{"compound": "BeB2N2", "space_group": "R-3m, rhombohedral", "method": "r2SCAN", "net magnetic moment [μB/formula unit]": 0.00}
{"compound": "Fr2TlScCl6", "space_group": "Fm-3m, cubic", "method": "HSEsol", "net magnetic moment [μB/formula unit]": 0.00}
{"compound": "CaIrSiO6", "space_group": "P-31c, trigonal", "method": "r2SCAN", "net magnetic moment [μB/formula unit]": 0.00}
{"compound": "RbPb26Se26F", "space_group": "R3m", "method": "HSEsol", "net magnetic moment [μB/formula unit]": 0.00}